Computed values

With r²SCAN+U, we obtain for Mg14ZnCoO16 [Pmmm] a principal EFG component V_zz at the Zn site of 0.41 ×10²¹ V/m², an asymmetry parameter η of the Zn EFG tensor of 0.16, a magnitude of the Zn quadrupole coupling constant of 1.21 MHz, a highest ν_NQR(Zn) of 0.362 MHz, a principal EFG component V_zz at the Co site of 10.7 ×10²¹ V/m² and an asymmetry parameter η of the Co EFG tensor of 0.15.
Calculations on orthorhombic Sr3Al11 [Immm, No. 71] with r²SCAN yield a shear modulus of 36.2 GPa, a Young's modulus (Y) of 89.4 GPa, a Poisson's ratio ν of 0.24, a ρ_calc of 3.05 g/cm^3, an incompressibility K of 56.4 GPa and a universal anisotropy factor A_U of 0.13.
Calculations on full-Heusler NbFe2Al [Fm-3m] (+2% biaxial strain in the (110) plane, other dimensions held) with HSE yield a calculated lowest direct band-gap energy E_dir of 1.021 eV, a strain energy per atom of 16.78 meV atom⁻¹ and an average in-plane normal stress (+ tensile, − compressive) of 10.55 GPa.
Calculations on PdPt2Sb2 [R-3m] with HSE yield an electronic DOS in a window of about ±0.2 eV centered on the Fermi energy of 0.307 states/eV per atom.
Calculations on LaIn2 [Imma] with r²SCAN yield a magnetization of 0.051 T and an electron spin polarisation at ε_F of 4 %.
Calculations on La substituting for Hf (La(Hf)) in m-hafnium(IV) oxide with HSE (remark: the host may rearrange around La_Hf(+2); shallow levels aren't counted) yield a q_max (most positive stable charge) of 2 e.
Calculations on trigonal RbNiIrCl6 [P312, No. 149] with r²SCAN+U+rVV10 yield a paramagnetic Curie–Weiss temperature of 0.48 K.
Calculations on tetragonal LaPtGe [I4_1md, No. 109] with r²SCAN yield a coefficient of thermal expansion (CTE) in the a direction at 300 K of 12.0 10⁻⁶/K, a b-axis CTE at 300 K of 12.0 10⁻⁶/K and an axial thermal expansivity α_c at 300 K of 4.8 10⁻⁶/K.